We ran r2SCAN on PScTi (P4/nmm, No. 129) (remark: the magnetic order is undecided) and found that its net magnetic moment is 0.4 μB/formula unit.

We ran HSE06 on ZnAlBO4 (I-4) and found that its total magnetic moment is 0.00 μB per formula unit.

We ran r2SCAN on PdBO2 (R-3m) and found that its magnetic moment is 0.00 μB/formula unit.

We ran r²SCAN+U on FeLiO4Si (R3, No. 146) and found that its magnetic moment per formula unit is 0.00 μB.

When B3C4Gd4 (P2/m, No. 10) is calculated with r2SCAN, the total magnetization per formula unit is 0.00 μ_B.

When Ba2LaFeO6 (Fm-3m) is calculated with B1WC (remark: not the ground state), the net moment is 3.0 μB/formula unit.

We ran r2SCAN on InIrMg (P4_2/mnm, No. 136) and found that its net magnetic moment is 0.00 μB per formula unit.

When FeMnRbSe3 (C222_1, No. 20) is calculated with r2SCAN, the total magnetic moment is 0.00 μB/formula unit.

When NbSe4Te2V2 (P3m1, No. 156) is calculated with HSE06+D3(BJ) (remark: another spin order may be lower), the net magnetic moment is 3.15 μB/formula unit.

When β-Mn2V2O7 (C2/m) is calculated with r²SCAN+U, the magnetic moment is 10.00 μB per formula unit.

When Nb2RuIrO8 (Imm2) is calculated with MS1 (remark: another spin order may be lower), the magnetic moment per formula unit is 1.00 μB.

When MnNb3P4 (P-3m1, No. 164) is calculated with r2SCAN, the total spin moment is 0.00 μB/formula unit.

When Zr3AuO (Cmcm) is calculated with r2SCAN, the total magnetic moment is 0.00 μB per formula unit.

When O8Ta2W (Pma2, No. 28) is calculated with r2SCAN, the total spin moment per formula unit is 0.00 μB.

We ran PBEsol on B2CoFe (Pmc2_1, No. 26) (remark: other calculations of this phase find no net moment) and found that its net magnetic moment is 1.03 μB per formula unit.

We ran PBEsol on CrGa2Sb2 (Ibam, No. 72) (remark: other calculations of this phase find no net moment) and found that its magnetic moment is 1.93 μB/formula unit.

We ran r2SCAN on AuS2Sb (P2_1/c, No. 14) and found that its magnetic moment is 0.00 μB/formula unit.

We ran r²SCAN+rVV10 on CaMgP2Se6 (R3, No. 146) and found that its total spin moment is 0.00 μB/formula unit.

We ran r2SCAN on rock-salt yttrium phosphide and found that its magnetic moment is 0.00 μB/formula unit.

When Mg4AuHg (Pmc21) is calculated with r2SCAN, the magnetic moment per formula unit is 0.00 μB.

We ran HSE06 on Eu3S4 (I-43d) and found that its net magnetisation is 19.00 μB per formula unit.

We ran r²SCAN+rVV10 on Ba2O7Sr2 (Pmma, No. 51) and found that its total magnetic moment is 0.00 μB/formula unit.

We ran r²SCAN+rVV10 on Ba2OSe (P4/nmm, No. 129) and found that its total spin moment is 0.00 μB/formula unit.

When CuO (cupric oxide) (Pbcm, No. 57) is calculated with r²SCAN+U, the net magnetic moment is 0.00 μB per formula unit.